- HfBa2Te4 (space group P2_1/m): r2SCAN+rVV10 elastic stiffness constant C44 11.5 GPa, elastic stiffness constant C55 19.1 GPa, elastic stiffness constant C66 2.8 GPa, elastic stiffness constant C15 -10.5 GPa, elastic stiffness constant C25 -0.3 GPa, elastic stiffness constant C35 7.8 GPa
- Ag2Th (space group P6/mmm): r2SCAN incompressibility 90 GPa
- Ta2SrN4 (space group Cmcm): r2SCAN formation energy from the elements -1.3 eV/atom
- LaAuGe0.5Sn0.5 (space group P63mc), random alloy: r2SCAN alloy formation energy relative to the end members 11.7 meV atom⁻¹, ΔH_mix/[x(1 − x)] 0.140 eV per shared site, density ρ 9.47 g/cc, volume in excess of the Vegard's law prediction 0.3 %